Computed values

Crystal & Space group & Theory & Result \\
\hline
calcium carbide-I & - & PW91 & volume of the unit cell 96.56 Å³; number of atoms in the cell 6 \\
CsCl3 & R-3m & MACE-MPA-0+D3(BJ) (machine-learned potential) & volume of the unit cell (hexagonal axes) 583.2 Å³; number of formula units Z 3; volume per atom 48.60 Å³ \\
Pd2Sn & Pnma & PET-OMat-S (machine-learned potential) & volume of the unit cell (12 atoms) 207.3 Å³; volume per atom 17.27 Å³ \\
gallium trichloride & C2/m & revPBE+D3 & volume of the unit cell (Z = 4) 469.4 Å³ \\
WCo3Si5 & I-4m2 & PBEsol & volume of the unit cell 235.6 Å³; number of formula units Z 2 \\
PdGe3P4 & I-42m & SG4 & volume of the unit cell (Z = 2) 314.3 Å³ \\
HfZnBi & I4/mmm & r2SCAN-L & volume of the unit cell (Z = 4) 272.2 Å³ \\
HfTiMoAu & P4mm & r2SCAN+rVV10 & volume of the unit cell 69.27 Å³; number of formula units Z 1 \\
CaMg7Se8 & F-43m & PBEsol+D3(BJ) & volume of the unit cell 1716 Å³; number of atoms in the cell 64 \\
HfTiCu & P4/nmm & MACE-MPA-0 (machine-learned potential) & volume of the unit cell 103.1 Å³; number of atoms in the cell 6 \\
germanium nitride & P63/m & r2SCAN & volume of the unit cell (Z = 8) 715.7 Å³ \\
FrIn4Br5 & C2/m & r2SCAN+rVV10 & volume of the unit cell (20 atoms) 753.2 Å³; volume per atom 37.66 Å³ \\
RuGa2Al6 & P-62m & PBEsol & volume of the unit cell (Z = 1) 142.5 Å³ \\
LaPtGa3 & I4mm & HSE06 & volume of the unit cell (10 atoms) 201.3 Å³ \\
Be2AlCN & R3m & r2SCAN & volume of the unit cell (hexagonal axes, 30 atoms) 247.8 Å³ \\
SrPt2O4 & P-1 & r2SCAN & volume of the unit cell (Z = 2) 186.5 Å³ \\
HfTi2Rh & P4/mmm & r2SCAN & volume of the unit cell 67.92 Å³; number of atoms in the cell 4; volume per atom 16.98 Å³ \\
Cs3CuO3 & C2/m & r2SCAN+rVV10 & volume of the unit cell 626.9 Å³; number of atoms in the cell 28 \\
GeSb2Se4 & I-4m2 & AM05 & volume of the unit cell (Z = 2) 357.2 Å³; volume per atom 25.51 Å³ \\
Ti2MoPt & Fm-3m & PET-OMAD-S (machine-learned potential) & volume of the unit cell 240.4 Å³; number of formula units Z 4; volume per atom 15.03 Å³ \\
InTiN2 & P3 & r2SCAN & volume of the unit cell 1027 Å³; number of atoms in the cell 80 \\
ZrNbRu2 & P4/mmm & PBEsol & volume of the unit cell 64.55 Å³; number of formula units Z 1 \\
zirconium titanate & I-4m2 & PBEsol+U & volume of the unit cell (12 atoms) 153.9 Å³ \\
HfNbB2 & Pmn21 & PBEsol & volume of the unit cell (Z = 2) 95.41 Å³ \\